DFT results

* stalderite (Zn2CuTlAs2S6): HSE06 calculated lowest direct bandgap 2.21 eV
* monoclinic RhNb5 (C2/m): MACE-MPA-0 (machine-learned potential) lowest q = 0 optical phonon frequency ν_opt (minus sign if imaginary) 114.9 1/cm
* (HCl)2(Br2) (P-1): r2SCAN+rVV10 shifted to the HSE06 gap calculated absorption threshold measured from the band-gap energy 0.21 eV, direct optical absorption onset E_onset at 10 μm⁻¹ 4.56 eV, direct absorption coefficient at 589 nm 0.00 per μm, photovoltaic efficiency limit of a 0.5 μm film from direct optical transitions 0.3 %
* rhombohedral CuAsBr (R-3m): r2SCAN+rVV10 DOS at E_F 0.033 per eV per atom
* cubic MnCaRb2F6 (Fm-3m): r2SCAN+U formation energy from the elements -3.39 eV atom⁻¹
* monoclinic CdPbBaO2Cl2 (Cm): PBEsol lowest q = 0 optical phonon frequency ν_opt (minus sign if imaginary) 57.04 1/cm, average high-frequency dielectric constant 4.319, directionally averaged long-wavelength refractive index 2.078
* orthorhombic Ru4NbHf3 (Pmmm): r²SCAN R(450 nm) 52 %, R(550 nm) 52 %, R(633 nm) 53 %, R(650 nm) 52 %
* rhombohedral Be4LiP3 (R-3m): r²SCAN average Bader charge of Li 0.90 e, average Bader charge of Be 1.62 e, average Bader charge of P -2.46 e
* orthorhombic AlCoFeSi (Pmmm): r²SCAN net magnetization 0.043 T, spin polarization at E_F 37 %
* tetragonal SnZn4S5 (I4/mmm): PBEsol cell volume per atom 17.4 Å^3/atom
* Tl2Te (C2/c): r2SCAN+D4 formation energy from the elements -0.36 eV atom⁻¹; vs measured: formation enthalpy = -92 kJ/mol (298 K)
* RbNiSbF6 (P3): r2SCAN+U magnitude of m_s(Ni) with SOC 1.73 μB, total m_s (with SOC) 2.00 μB per formula unit